crystal; symmetry; case; theory; remark; result; experiment
Hf3ZrS8; R-3m; at 300 K; r²SCAN+rVV10; -; "lattice contribution to the thermal conductivity along a within one grain of size 100 nm 5.7 W m⁻¹ K⁻¹; b-axis κ_ph within one 100 nm crystallite 5.7 W m⁻¹ K⁻¹; intragranular κ_lat along the c axis (grain size 100 nm) 1.1 W m⁻¹ K⁻¹"; -
Ag₂Ba₃Rh; Pnma; -; DFT (r2SCAN); -; "average volume of barium atoms by Bader partitioning 32.7 Å³; average volume of rhodium atoms by Bader partitioning 29.6 Å³; average volume of silver atoms by Bader partitioning 38.5 Å³"; -
Li₂MnNpS₄; P2/m; -; DFT (r2SCAN); -; "unsigned on-site spin magnetic moment (Mn, w/ SOC) 4.36 Bohr magnetons; unsigned on-site spin magnetic moment (Np, w/ SOC) 2.76 Bohr magnetons"; -
Pd₅Pt₆Rh; Immm; -; DFT (r2SCAN); -; magnetic moment 0.4 μ_B/atom; -
CdMg4O5; I-4m2; -; DFT-LDA; -; average volume per atom 13 Å³/atom; -
As₂La₄Sn; I4̄2d; -; r²SCAN+rVV10; -; "As-site V_zz 7.41 ×10²¹ V/m²; EFG asymmetry parameter η at the As site 0.12; absolute value of the nuclear quadrupole coupling constant of arsenic 55.7 MHz; highest ν_NQR(As) 27.9 MHz"; -
Nb₃Ta₄; R3̄m; -; DFT (r2SCAN); -; "Im ε_inter at ħω = 3 eV 18; Im ε_inter at ħω = 5 eV 20"; -
cubic scandium sesquioxide; -; N(O)-F(O) pair; DFT (r2SCAN); -; "lowest energy found at a separation of 3.64 Å relative to the nearest-neighbor pair (charge state 0) 0.07 eV; lowest energy found at a separation of 3.99 Å relative to the nearest-neighbor pair (charge state 0) 0.02 eV; lowest energy found at a separation of 4.2 Å relative to the nearest-neighbor pair (charge state 0) 0.02 eV; lowest energy found at a separation of 4.24 Å relative to the nearest-neighbor pair (charge state 0) -0.01 eV; lowest energy found at a separation of 4.34 Å relative to the nearest-neighbor pair (charge state 0) 0.12 eV; lowest energy found at a separation of 4.48 Å relative to the nearest-neighbor pair (charge state 0) 0.15 eV"; -
chalcopyrite cadmium germanium diarsenide; -; Sb(Ge); DD-RSH-CAM; -; "(+/0) charge transition level above the VBM 0.59 eV; (+/0) charge transition level below the CBM 0.00 eV"; -
manganese monogermanide; P6/mmm; -; DFT (PBEsol); -; "electronic mean free path λ at T = 300 K weighted by contribution to the current 8.0 nm; current spin polarization (majority spin positive) 52 %"; -
AuIn₂; Fm3̄m; under uniaxial strain of -0.75% in the [111] direction; SCAN+rVV10; -; "near-Fermi-level density of states (DOS, window half-width ≈ 0.2 eV) 0.281 states/eV per atom; average Fermi velocity 12.78 10⁵ m/s; elastic strain energy -0.595 meV per atom; uniaxial stress σ (positive in tension) -0.426 GPa"; -
Ag₃LiO₂; Ibam; -; DFT (r2SCAN); without LO-TO splitting; highest-frequency Γ mode without LO–TO splitting 471 1/cm; -
amorphous Fe77B15W8; -; -; DFT (r2SCAN); "a learned potential made the glass; this method failed its lab check"; κ_lat at T = 300 K 0.78 W m⁻¹ K⁻¹; -
GaGeTi₄; P4/mmm; -; MACE-MPA-0 (machine-learned potential); -; lowest zone-centre optic mode frequency (negative when imaginary) 125.1 1/cm; -
K₂MnSe₂; Ibam; -; r²SCAN+rVV10 shifted to the HSE06 gap; -; "zero-frequency electronic refractive index 2.03; ion-clamped dielectric constant 4.14; 589 nm refractive index 2.14; long-wavelength birefringence 0.102; birefringence Δn at 589 nm 0.128; Abbe number 13"; -
smithsonite (ZnCO3); R-3c; (01-18) surface, ending in O over ZnCO, from the bulk band edges; DFT (r2SCAN); -; surface ionization potential (IP) 7.2 eV; -
Au₂Mg₄Sn; R3̄m; -; DFT-LDA; -; near-Fermi-level density of states (DOS, window half-width ≈ 0.4 eV) 0.326 states/eV per atom; -
ScMoN2; R-3m; -; DFT (r2SCAN); metallic, and in good metals electrons carry most of the heat; "ratio of bulk modulus to shear modulus 1.51; speed of longitudinal sound waves 8.51 km s⁻¹; transverse wave speed c_T 5.05 km s⁻¹; average sound velocity 5.59 km s⁻¹; T_Debye 760 K; minimum phonon thermal conductivity 2.2 W m⁻¹ K⁻¹"; -
Mn₆NiPt; P4/mmm; -; DFT (r2SCAN); -; "first-neighbor distance r(Mn–Mn) 2.65 Å; nearest-neighbour Mn–Ni distance 2.65 Å; nearest-neighbour Mn–Pt distance 2.65 Å"; -
Mo₃ReS₁₀W; Cm; -; rVV10; -; formation energy from the elements -0.8 eV atom⁻¹; -
MgCl2 on ZrS2; -; -; r²SCAN+rVV10 with HSE06 band edges; this method failed a lab check: barrier for holes; VBM of ZrS₂ relative to MgCl₂ 2.18 eV; -
Fm-3m Xe(111) on Fm-3m Mg2Si(111); -; -; r²SCAN+rVV10; -; "work of separation W_sep 0.153 J m⁻²; minimum interfacial distance 3.42 Å; interface dipole potential -0.799 eV"; -
SrMg2Hf2O7; I4/mmm; -; DFT (r2SCAN); -; formation energy from the elements -3.4 eV atom⁻¹; -
amorphous 50Bi₂O₃·50Ta₂O₅; -; -; r²SCAN+rVV10; "a learned potential made the glass; this method failed its lab check; its conductivities tend to be low"; "Allen-Feldman thermal conductivity at 300 K 0.566 W m⁻¹ K⁻¹; thermal diffusivity a (T = 300 K) 0.267 mm²/s"; -
3R-tungsten(IV) sulfide; -; biaxially strained by +2.4% in the (0001) plane; HSE06+D3(BJ); -; calculated bandgap 1.1 eV; unstrained WS2 (3R, R3m): optical gap = 2.07 eV
HfKPS₅; C2/m; -; r²SCAN+rVV10; -; "average volume of potassium atoms by Bader partitioning 22.8 Å³; average volume of hafnium atoms by Bader partitioning 12.4 Å³; average volume of phosphorus atoms by Bader partitioning 10.2 Å³; average volume of sulfur atoms by Bader partitioning 32.0 Å³"; -
Cl₃HSn; P2₁/c; -; r²SCAN+rVV10; -; "Sn-site V_zz -13.2 ×10²¹ V/m²; EFG asymmetry parameter η at the Sn site 0.23; H-site V_zz 2.23 ×10²¹ V/m²; EFG asymmetry parameter η at the H site 0.01; absolute value of the nuclear quadrupole coupling constant of hydrogen 0.154 MHz; highest ν_NQR(H) 0.116 MHz"; -
Cu (111)/YF₃ (001) interface; -; -; r²SCAN+rVV10 with HSE06 band edges; -; Φ_Bn 4.18 eV; -
KTa(AsO4)2; C2/m; -; DFT (r2SCAN); -; conduction-band effective mass 1.10 m_0; -
C3H3N3S3; P-1; -; HSE12s; -; calculated bandgap 3.1 eV; -
CePdSb₂; P4/nmm; V(Sb)⁰ (4-fold site), vs. pure elements, 32 atoms/cell; MACE-MPA-0 (machine-learned potential); -; energy of formation 2.2 eV; -
Ca₃LaZn₈; R3m; -; DFT (r2SCAN); -; average volume per atom 20 Å³/atom; -